Crystal; Space group; Method; Result
ZrCoSi2; R-3m; PET-OMat-S (machine-learned potential); "cell volume V (hexagonal axes) 175.5 Å³; number of atoms in the cell 12"
Hf2WS2Se4; #156; rev-vdW-DF2; "cell volume V 206.8 Å³; number of atoms in the cell 9; volume per atom 22.98 Å³"
BiTe2Cl4; P-1; r²SCAN+D3(BJ); cell volume V (14 atoms) 454.8 Å³
InGaBAs3; #44; PET-OMat-S (machine-learned potential); cell volume V (12 atoms) 262.5 Å³
InAl2N2P; #8; PBEsol; "cell volume V 182.0 Å³; number of atoms in the cell 12"
LaSH; #187; HSEsol; cell volume V (3 atoms) 53.04 Å³
VGe3; #223; PBEsol; "cell volume V 125.6 Å³; number of formula units Z 2"
SrGeTeS; #31; r2SCAN; "cell volume V 447.2 Å³; number of formula units Z 4"
Nd14Ti15O39S12; #5; r2SCAN; "cell volume V 2427 Å³; number of atoms in the cell 160"
PbSnTeSe; #123; PET-OMat-S (machine-learned potential); "cell volume V (Z = 1) 126.5 Å³; volume per atom 31.62 Å³"
LiLuTe2; R-3m; PBEsol; cell volume V (hexagonal axes, 12 atoms) 318.5 Å³
In5AlAs6; #157; HSE06; cell volume V (Z = 1) 329.2 Å³